Simulation summary

## amorphous Hf56La27Si17 oxynitride with 34% N
r2SCAN+rVV10 results
remark: a learned potential made the glass
optical relative permittivity ε_opt: 4.92
ε(0): 22.2